| compound | space group | theory | convex hull distance ΔE_hull [meV/atom] | cohesive energy [eV atom⁻¹] | density of states at the Fermi energy [per eV per atom] | Sommerfeld constant without mass enhancement [mJ/(mol K²)] | ρ_calc [g/cm3] | DFT+SOC formation energy [eV atom⁻¹] |
|---|---|---|---|---|---|---|---|---|
| YRuSb2 | P4/nmm, #129 | DFT-r2SCAN | 83 | 4.60 | 0.32 | 3.00 | 7.81 | -0.721 |